Crystal; Space group; Method; Remark; Result
CuMn2O6; No. 162; r2SCAN+U; -; magnetic moment 3.00 μB/formula unit
Cs2AgTaTe4; No. 70; DFT (r2SCAN); -; total magnetic moment per formula unit 0.00 μB
Cu6InGe; Pmm2; r2SCAN+rVV10; -; magnetic moment per formula unit 0.00 μB
Ti6MoCo5; No. 71; DFT (r2SCAN); -; total magnetic moment 3.02 μB/formula unit
KThBe2As3; No. 107; DFT (PBE); -; total spin moment 0.00 μB/formula unit
Ti4C3N; No. 12; DFT (r2SCAN); -; magnetic moment 0.00 μB/formula unit
BaPtSnO4; No. 62; DFT (r2SCAN); -; net magnetisation 0.00 μB per formula unit
LiCu7Ga8O16; No. 12; r2SCANh; -; total spin moment 0.00 μB/formula unit
PtRhNi; No. 156; AM05; another spin order may be lower; total magnetic moment per formula unit 1.64 μB
Mn3FeNi2; No. 123; DFT (r2SCAN); another spin order may be lower; total magnetic moment per formula unit 12.95 μB
CuNiGaF6; No. 150; DFT (r2SCAN); another spin order may be lower; magnetic moment per formula unit 2.00 μB
LaScO3; No. 74; DFT (r2SCAN); -; total spin moment 0.00 μB per formula unit
antiperovskite ZnCCo3; -; DFT (r2SCAN); other calculations of this phase find no net moment; total spin moment 4.13 μB per formula unit
Th2Ni17; P63/mmc; DFT (r2SCAN); -; net magnetic moment 7.39 μB per formula unit
CuMn6(P3O10)(P2O7)2; No. 11; r2SCAN+U; -; magnetic moment per formula unit 0.00 μB
SrSbH; No. 11; r2SCAN+rVV10; -; magnetic moment 0.00 μB per formula unit
Sr2ZnN2; No. 139; hybrid DFT (HSE06); -; net magnetic moment 0.00 μB per formula unit
Ba3YMnS6; No. 167; r2SCAN+rVV10; -; magnetic moment per formula unit 4.00 μB
tetragonal BiOBr; No. 129; r2SCAN+rVV10; -; magnetic moment per formula unit 0.00 μB
AgCo8; No. 139; DFT (PBEsol); another spin order may be lower; total spin moment 12.76 μB/formula unit
Sr2LaFe3O9; P-3m1; DFT (PBEsol); other calculations of this phase find no net moment; magnetic moment 9.63 μB/formula unit
WMo3N8; No. 187; DFT (r2SCAN); -; total spin moment per formula unit 0.00 μB
SrFe2SiO5; No. 15; r2SCAN+U; -; magnetic moment per formula unit 0.00 μB
GeSi6N4; No. 4; DFT (r2SCAN); -; total magnetic moment per formula unit 0.00 μB
Fe7Co2; No. 164; hybrid DFT (HSE06); -; total spin moment 23.15 μB per formula unit
Lu17Al6RuO36; No. 1; DFT (r2SCAN); the magnetic order is undecided; magnetic moment 3.0 μB per formula unit
LiYFe2Zr2N6; No. 8; DFT (r2SCAN); -; total magnetization per formula unit 0.00 μB
BeGa2Te4; No. 82; r2SCAN+rVV10; -; magnetic moment 0.00 μB per formula unit
BaCoNiP2; I-4m2; DFT (LDA); -; total magnetization per formula unit 0.00 μB
HfTi5C4N2; No. 156; DFT (r2SCAN); -; total magnetic moment per formula unit 0.00 μB
LaFeSi2; No. 62; DFT (r2SCAN); -; total magnetic moment 0.00 μB/formula unit
VRhSn; F-43m; DFT (r2SCAN); -; net magnetic moment 0.00 μB per formula unit